Crystal & Space group & Theory & Bare plasma frequency ω$_{pl}$ [eV] & Root-mean-square Fermi velocity [×10⁵ m/s] & ρ·λ [×10⁻¹⁶ Ω m²] & Smallest principal plasma frequency [eV] & Largest principal plasma frequency [eV] & Resistivity–mean free path product along the best axis [×10⁻¹⁶ Ω m²] \\
\hline
BaCa2LaPt & P4/mmm & r2SCAN & 2.47 & 3.51 & 30.0 & 2.27 & 2.82 & 23.1 \\
Zr6CoAu2 & P-62m & r2SCAN & 3.12 & 2.32 & 13.0 & 2.36 & 4.24 & 7.35 \\
In$_{5}$Zn$_{2}$La$_{5}$ & C2/m & r2SCAN & 2.10 & 3.23 & 39.3 & 1.59 & 2.37 & 31.2 \\
InAg$_{2}$ & C2/c & r2SCAN & 7.53 & 12.1 & 10.9 & 7.40 & 7.70 & 10.5 \\
YPd3Zn2 & P63/mmc & r2SCAN & 5.22 & 6.30 & 12.3 & 4.64 & 5.49 & 10.8 \\
Ga$_{6}$AuSr & P4/mmm & r2SCAN & 5.56 & 8.70 & 15.0 & 3.68 & 6.30 & 11.9 \\
Cr$_{5}$SiB$_{2}$ & I4/mcm & r2SCAN & 1.86 & 2.04 & 31.1 & 1.32 & 2.08 & 25.3 \\
La6Co2C & C2/m & r2SCAN+rVV10 & 2.27 & 2.96 & 30.3 & 1.94 & 2.47 & 26.0 \\
CuRh$_{2}$Ni$_{9}$ & P4/mmm & r2SCAN & 5.32 & 3.64 & 8.41 & 5.00 & 5.47 & 7.52 \\
In$_{5}$Ni$_{2}$Ti & I4/mmm & r2SCAN & 3.54 & 4.95 & 20.5 & 2.16 & 4.06 & 15.8 \\
Ti2SnP & R3m & r2SCAN & 3.74 & 3.76 & 15.5 & 2.84 & 4.12 & 12.6 \\
Mo$_{2}$VTaB$_{4}$ & Amm2 & r2SCAN & 5.27 & 4.90 & 9.41 & 4.84 & 5.52 & 8.68 \\
Ga$_{2}$Ni$_{3}$S$_{2}$ & R$\bar{3}$m & r2SCAN & 3.33 & 3.54 & 17.2 & 3.07 & 3.45 & 16.5 \\
NiBiTe & P3m1 & r2SCAN+rVV10 & 5.44 & 8.41 & 14.4 & 4.06 & 6.01 & 11.8 \\
Pt$_{2}$Ni$_{2}$Ti$_{3}$As$_{4}$ & Pm & r2SCAN & 0.77 & 1.33 & 120 & 0.70 & 0.83 & 109 \\
RhPdSb4 & P21/c & r2SCAN & 3.14 & 4.21 & 23.6 & 2.81 & 3.45 & 21.2 \\
Ni2PdCu5 & C2/m & r2SCAN & 5.15 & 4.57 & 9.37 & 5.05 & 5.26 & 9.11 \\
Zn$_{7}$IrSr$_{2}$ & P$\bar{4}$m2 & r2SCAN & 4.83 & 5.81 & 13.6 & 2.67 & 5.61 & 10.5 \\
Nb3RhC & Cmcm & r2SCAN & 3.53 & 3.07 & 13.2 & 3.29 & 3.69 & 12.3 \\
La4Cd3Tl & R-3m & r2SCAN & 3.13 & 3.45 & 20.5 & 3.06 & 3.26 & 18.7 \\
Al$_{2}$RhNiLa & P4/nmm & r2SCAN & 3.56 & 3.95 & 16.6 & 2.67 & 3.93 & 13.5 \\
VCo3Zn2 & Cmmm & r2SCAN & 3.04 & 3.42 & 19.4 & 1.62 & 3.86 & 12.5 \\
Ir4PdIn5 & P4/mmm & r2SCAN & 5.69 & 8.17 & 14.5 & 5.39 & 6.26 & 12.9 \\
L10 ZnPt & - & r2SCAN & 7.58 & 12.2 & 10.7 & 6.82 & 8.92 & 8.02 \\